[r2SCAN+U] Li2PbPuBr8 (#2): magnitude of ms(Pu) with SOC = 3.85 μ_B, net spin moment μS from a spin-orbit calculation = 3.88 μB per formula unit
[r2SCAN + SOC] α-PbO2 (Pbcn), holes (remark: The undoped crystal's own electrons and holes change the coefficient by 10 μV/K or more up to 10²¹ per cm³ at 300 K, up to 10²¹ at 600 K and up to 10²¹ at 900 K, and the second set's often at heavier doping and lower temperature too. Those values, of which some even have their sign reversed, hang on the overlap, and on giving electrons and holes the same relaxation time. r2SCAN can close a real gap): Seebeck coefficient α for a doping density of 1e+18/cm³ at 300 K = -52 μV/K, Seebeck coefficient α for a doping density of 1e+19/cm³ at 300 K = -45 μV/K, Seebeck coefficient α for a doping density of 1e+20/cm³ at 300 K = 58 μV/K, Seebeck coefficient α for a doping density of 1e+21/cm³ at 300 K = 145 μV/K